DFT-r2SCAN gives Ca$_{3}$Zn$_{2}$Ga [P4/mmm, tetragonal] a 450 nm reflectance of 58 %, a 550 nm reflectance of 54 %, a 633 nm reflectance of 55 % and a 650 nm reflectance of 57 %.
DFT-r2SCAN predicts that BaAu$_{2}$Ga$_{5}$ [Immm, orthorhombic] has a 450 nm reflectance of 66 %, a 550 nm reflectance of 65 %, a 633 nm reflectance of 65 % and a 650 nm reflectance of 65 %.